{"formula": "selenium", "sg": "#12", "xc": "rVV10", "conventional cell volume [Å³]": 112.6, "number of atoms in the cell": 4, "volume per atom [Å³]": 28.14}
{"formula": "Mg2MnNi", "sg": "#185", "xc": "DFT-PBE", "unit cell volume [Å³]": 390.7, "number of formula units Z": 6, "volume per atom [Å³]": 16.28}
{"formula": "B2 ruthenium monosilicide", "xc": "DFT-r2SCAN", "cell volume [Å³]": 24.80, "number of atoms in the cell": 2}
{"formula": "V3Si2O8", "sg": "Cmce", "xc": "DFT-r2SCAN", "cell volume (52 atoms) [Å³]": 520.0}
{"formula": "CdTlAsSe", "sg": "R3m", "xc": "WC", "unit cell volume (hexagonal axes) [Å³]": 350.9, "number of formula units Z": 3, "volume per atom [Å³]": 29.24}
{"formula": "B1 yttrium arsenide", "xc": "DFT-r2SCAN", "cell volume (8 atoms) [Å³]": 197.7}
{"formula": "tin diselenide", "sg": "#140", "xc": "DFT-PBEsol", "cell volume [Å³]": 296.9, "number of atoms in the cell": 12}
{"formula": "Zr3Si3N8", "sg": "R-3m", "xc": "HISS+SOC", "unit cell volume (hexagonal axes) [Å³]": 448.2, "number of formula units Z": 3}
{"formula": "Nb2Si6V", "sg": "#21", "xc": "PET-OMat-S (machine-learned potential)", "conventional cell volume (Z = 2) [Å³]": 255.4, "volume per atom [Å³]": 14.19}
{"formula": "B2ClZr2", "sg": "#194", "xc": "DFT-r2SCAN", "volume of the conventional unit cell (Z = 2) [Å³]": 137.0, "volume per atom [Å³]": 13.70}
{"formula": "TiP4", "sg": "Cmmm", "xc": "rMS-RPBEl", "cell volume (10 atoms) [Å³]": 163.1}
{"formula": "Mn2O3", "sg": "R-3", "xc": "DFT-r2SCAN", "cell volume V (hexagonal axes) [Å³]": 2373, "number of atoms in the cell": 240}